DFT results

trigonal Re2S5SeTa [P3m1] by PBEsol => net magnetic moment μ 0.00 μ_B/atom
tetragonal Au6CaGe2 [P4/mmm] by r2SCAN => resistivity–mean free path product along the worst axis 16.5 ×10⁻¹⁶ Ω m²
SrCd2Ge2 [I4/mmm] by r2SCAN => ε2^inter(0.5 eV) 22, ε2^inter(0.75 eV) 14, ε2^inter(1 eV) 17, ε2^inter(1.25 eV) 17, ε2^inter(1.5 eV) 19, ε2^inter(2 eV) 18
tetragonal GdNi2P2 [I4/mmm] by r2SCAN => unscreened Drude plasma frequency ħω_p 4.02 eV, smallest principal value of unscreened ħω_p 3.80 eV, lowest plasmon frequency 18.42 eV, solar absorptance of an opaque sample 48 %, luminous transmittance of a 10 nm thick film 30 %, hyperbolic spectral bandwidth Δ(ħω) 0.00 eV
monoclinic Ba2Bi2O2S3 [C2/m], conduction electrons by HSE06 + spin-orbit coupling => maximum PF/τ at 300 K 18 ×10¹⁰ W/(m K² s), maximum PF/τ at 600 K 30 ×10¹⁰ W/(m K² s), maximum PF/τ at 900 K 37 ×10¹⁰ W/(m K² s)
Li2In2SiSe6 [Cc] by vdW-DF-cx => E_form -0.73 eV per atom
VFeZn2 [I4/mmm] by r2SCAN => reflectance at 450 nm 49 %, reflectance at 550 nm 52 %, reflectance at 633 nm 51 %, reflectance at 650 nm 51 %
trigonal CdSe3TeZn3 [P3m1], +0.75% uniaxial strain along [11-20] by SevenNet-0 (machine-learned potential) => ΔE vs. the undeformed cell 0.157 meV atom⁻¹, uniaxial stress σ (positive in tension) 0.257 GPa
tetragonal P3RbZn4 [P4/mmm] by r2SCAN => K/G 1.69, speed of sound (longitudinal) 4.17 km/s, shear wave velocity 2.40 km/s, Debye sound velocity vD 2.67 km/s, TD 289 K, κph,min 0.66 W/m-K
NpSe [Fm-3m] by LDA => net magnetic moment μ 2.05 μ_B/atom
dwornikite (NiSO4·H2O) by PBE+D3 (remark: D3 may have made this false) => E_form -1.16 eV per atom
tetragonal Ag5BiF8 [I-4m2] by r2SCAN => shear modulus of elasticity 9.1 GPa, modulus of elasticity in tension 26.3 GPa, Poisson ratio 0.45, ρ_calc 7.21 g/cm3, bulk modulus (K) 79.5 GPa, universal elastic anisotropy index 1.9
hexagonal Co3FeNb2 [P63/mmc] by r²SCAN, from the Fermi surface => average plasma frequency ωp 1.92 eV
monoclinic BiS2Ti [P2/c] by r2SCAN => shear modulus of elasticity 22.8 GPa, modulus of elasticity in tension 61.9 GPa, Poisson ratio 0.36, ρ_calc 6.05 g/cm3, bulk modulus (K) 71.7 GPa, universal elastic anisotropy index 7.1
cubic AlIrMgZr [F-43m] by HSE06 => calculated band-gap energy 1.43 eV
FeI2 [C2/m] by r²SCAN+U+rVV10 => elastic stiffness constant C11 61.4 GPa, elastic stiffness constant C12 19.0 GPa, elastic stiffness constant C13 7.3 GPa, elastic stiffness constant C22 54.4 GPa, elastic stiffness constant C23 8.0 GPa, elastic stiffness constant C33 24.3 GPa